First-principles data

DFT (r2SCAN) gives MoCo5RhGa (Pmmm) (remark: doubtful) a mass per unit volume of 9.825 g/cc, an average distance from each atom to its closest neighbor of 2.493 Å, a unit cell dimension a of 3.618 Å, a lattice constant b of 5.079 Å, a unit-cell edge length c of 5.180 Å and an average bond length from Rh to its 12 closest atoms of 2.598 Å.
DFT (r2SCAN) gives RhRbF6 (#166) (remark: without LO-TO splitting) a highest-frequency Γ mode without LO–TO splitting of 645 cm⁻¹.
r2SCAN with HSE06 band edges predicts that V_Li in CuLiO (#139) (in the growth regime where the defect forms most readily) has a defect formation energy of the 0 charge state for EF at the valence band edge of 1.41 eV and a defect formation energy of the -1 charge state for EF at the valence band edge of 1.61 eV.
DFT (r2SCAN) predicts that PtRu3La2Ge4 (#115) has a La 5d projected DOS at the Fermi level (states/eV per La atom) of 0.67, a La 4f projected DOS at the Fermi level (states/eV per La atom) of 0.087, a Ru 4d projected DOS at the Fermi level (states/eV per Ru atom) of 0.54, a Pt 5d projected DOS at the Fermi level (states/eV per Pt atom) of 0.17, a Ge 4s projected DOS at the Fermi level (states/eV per Ge atom) of 0.030 and a Ge 4p projected DOS at the Fermi level (states/eV per Ge atom) of 0.20.
r2SCAN+rVV10 with HSE06 band edges predicts that O on Br's site in α-TiNBr (Pmmn) (in equilibrium with the phases into which the crystal would decompose) has a defect formation energy at mid-gap of 1.84 eV.
DFT (r2SCAN) gives the (001) surface of Sr2PtSn2 (C2/m) (ending in SrSn over Sr) an E_vac − EF of 3.0 eV.
r2SCAN+U predicts that CrGaZnO4 (#74) has a pressure derivative of the band gap of 24.3 meV/GPa, a theoretical band gap volume deformation potential of -4.82 eV, a theoretical logarithmic volume derivative of the minimum direct bandgap of -5.30 eV, a d ln M/d ln V of 0.19 and a bulk modulus under hydrostatic loading of 198 GPa.
DFT (r2SCAN) gives U3PaLi4S8 (#166) a Pa-site μ_spin magnitude (incl. SOC) of 1.03 μB and a U-site μ_spin magnitude (incl. SOC) of 2.31 μB.
r2SCAN+rVV10 predicts that Pm-3m LiTl(100) on Im-3m Li(100), fit 3 has a work of separation W_sep of 1.66 J m⁻², a shortest interfacial contact distance of 2.88 Å and a contact potential difference (CPD) of 0.717 eV.
HSE06+SOC predicts that hole transport in In4CuSbS8 (#160) has a Seebeck coefficient at 600 K and a carrier concentration of 1e+18 cm⁻³ of -112 uV/K, a Seebeck coefficient at 600 K and a carrier concentration of 1e+19 cm⁻³ of 360 uV/K, a Seebeck coefficient at 600 K and a carrier concentration of 1e+20 cm⁻³ of 309 uV/K and a Seebeck coefficient at 600 K and a carrier concentration of 1e+21 cm⁻³ of 106 uV/K.
WC gives BiAuPd5 (#123) a near-Fermi-level density of states (DOS, window half-width ≈ 0.2 eV) of 0.659 states/eV per atom.
DFT (r2SCAN) gives NiCoSi4 (#166) a ħω_p (intraband, unscreened) of 5.79 eV, a smallest principal value of unscreened ħω_p of 5.73 eV, an energy of the lowest plasmon mode of 20.58 eV, a solar energy absorption of an opaque layer of 49 %, a luminous transmittance T_lum for a 10 nm thin film of 42 % and a spectral width of the hyperbolic regime of 0.00 eV.
DFT (r2SCAN) predicts that Sn2Pd9Ca (#123) has a bulk modulus B of 141 GPa.
DFT (r2SCAN) predicts that Os7U4Ge6 (#229) has a DOS(EF) of 1.08 per eV per atom.
r2SCAN+rVV10 gives InY4Te2 (#63) a ħω_p (intraband, unscreened) of 2.05 eV, a smallest principal value of unscreened ħω_p of 1.48 eV, an energy of the lowest plasmon mode of 13.78 eV, a solar energy absorption of an opaque layer of 54 %, a luminous transmittance T_lum for a 10 nm thin film of 39 % and a spectral width of the hyperbolic regime of 0.00 eV.
r2SCAN+rVV10 gives TcLiO2F4 (#113) an electron density-of-states effective mass of 21 m₀, a conduction band effective density of states Nc at 300 K of 2.4e+21 per cm³, an E_CB2 − E_CB1 of 0.00 eV, a hole effective mass mh* of 41 m₀, a valence band DOS mass of 35 m₀ and a Nv at 300 K of 5.1e+21 per cm³.
BLYP gives Ru3HfC (#221) ((110) in-plane biaxial strain of +1.6%, no out-of-plane cell relaxation) a near-Fermi-level density of states (DOS, window half-width ≈ 0.2 eV) of 0.322 states/eV per atom.
DFT (r2SCAN) predicts that InAuS2 (#194) has an energy separation ΔE to the next valence band of 0.32 eV.
r2SCAN+rVV10 gives Bi2Ba4Te(100) (#122) (remark: may be polar) a surface energy per unit area of 0.7 J m⁻².
DFT (LDA) gives PdPtTi6 (#200) an E_form of -0.5 eV per atom.
r2SCAN+SOC predicts that Ca2MgBiSb (Cmc21) (remark: The undoped crystal's own electrons and holes change the coefficient by 10 μV/K or more up to 10¹⁹ per cm³ at 600 K and up to 10¹⁹ at 900 K, and the second set's often at heavier doping and lower temperature too. Those values hang on the gap, and on giving electrons and holes the same relaxation time. r2SCAN usually makes a gap too narrow. HSE06 gives these bands a gap of 0.35 eV) has an undoped a-axis Seebeck coefficient at 300 K of -395 uV/K, an undoped a-axis Seebeck coefficient at 600 K of -263 uV/K, an undoped a-axis Seebeck coefficient at 900 K of -208 uV/K, a Seebeck tensor component Sbb at 300 K without doping of 279 uV/K, a Seebeck tensor component Sbb at 600 K without doping of 160 uV/K and a Seebeck tensor component Sbb at 900 K without doping of 134 uV/K.
DFT (r2SCAN) gives Zn2AgLa2 (#12) an average net Bader charge per La atom of 1.23 e, an average net Bader charge per Ag atom of -0.93 e and an average net Bader charge per Zn atom of -0.76 e.
hybrid DFT (HSE06) gives BiCaN (#59) an atomic volume of 22 A^3/atom.
rSCAN gives Sn3Ge5 (P-4m2) (+0.75% biaxial strain in the (110) plane) a near-Fermi-level density of states (DOS, window half-width ≈ 0.2 eV) of 0.032 states/eV per atom.
hybrid DFT (HSE06) predicts that W_Al in amorphous Mg14.29Al28.57O57.14 (averaged over sites) (remark: this method failed its lab check; a learned potential made the glass) has a defect U_eff, charge state +2 of 1.02 eV, a defect U_eff, charge state +1 of 0.95 eV and a defect U_eff, charge state 0 of 0.91 eV.
DFT (r2SCAN) gives BiGd6O12 (#148) (600 K) (remark: metallic, and in good metals electrons carry most of the heat; the lattice part leaves out scattering by electrons, so may be too high) an intragrain lattice thermal conductivity along a for a grain size of 100 nm of 2.3 W/(m K), a b-axis lattice thermal conductivity of a single 100 nm grain of 2.3 W/(m K) and an intragranular κ_lat along the c axis (grain size 100 nm) of 2.5 W/(m K).
PBEsol+DMFT gives CoPd2Mn (#139) a largest lasting magnetic moment of any d shell in the paramagnetic regime of 3.885 μB and a maximum instantaneous local moment of a d shell of 3.987 μB.
a dielectric-dependent hybrid+SOC predicts that KNbO3/NaTaO3 on SrTiO3(001) has a valence-band edge of KNbO3 above that of NaTaO3 of 0.339 eV, a theoretical bandgap of KNbO3 of 2.98 eV and a theoretical bandgap of NaTaO3 of 4.45 eV.
DFT (r2SCAN) gives ScAgLi2F6 (#146) a mh* (ab plane) of 12 m₀.
hybrid DFT (HSE06) predicts that SrAs2S4 (#1) has a theoretical band gap of 2.2 eV.
hybrid DFT (HSE06) gives zinc molybdenum oxide (ZnMoO4) (#13) a theoretical smallest valence-to-conduction band separation at the same k-point of 3.49 eV. In experiments on it, the band gap is 3.22 eV (wolframite).
r2SCAN+U predicts that Y4MgCr3O12 (P-1) has an electron density-of-states effective mass of 2.9 m₀, a conduction band effective density of states Nc at 300 K of 1.2e+20 per cm³, a separation between the lowest conduction band and the next one of the same spin of 2.61 eV, an energy separation to the opposite-spin conduction band minimum of 1.57 eV, a hole effective mass mh* of 6.9 m₀ and a valence band DOS mass of 4.6 m₀.